DFT results

SrSn4 (space group Cmcm, orthorhombic) was studied in DFT-r2SCAN, where its α_sol (flat surface) equals 24 %, its plasmonic FOM (−Re ε/Im ε) at 350 nm equals 1.14, its reflectivity at 350 nm equals 69 %, its daylight transmittance at a film thickness of 10 nm equals 21 % and its reflectance contrast between polarisations at 350 nm equals 12 points.